TiTaO$_{4}$ in Cmmm | WC | magnetic moment: 0.42 μB per formula unit